First-principles data

According to r2SCAN+rVV10, Hf(SeO3)2 (P-3) has a cell volume (Z = 1) of 134.4 Å³.